First-principles data

Ag₄BrCl₃ (P4/mmm, No. 123) was studied in SevenNet-0 (machine-learned potential), where its unit-cell volume equals 168.1 Å³ and its number of atoms in the cell equals 8.

Within DFT-PBE, B₆NiSc₂ (P4/mbm, No. 127) is found to have a volume of the conventional unit cell (Z = 2) of 171.4 Å³.